{"compound": "SnS on PbBi2Te4", "method": "HSE06 with r²SCAN's spin-orbit shift", "calculated upper sheet's gap [eV]": 2.13}
{"compound": "vertical BiOCl/Bi2Te3 heterostructure of monolayers", "method": "HSE06 with r²SCAN's spin-orbit shift", "calculated upper sheet's gap [eV]": 3.51}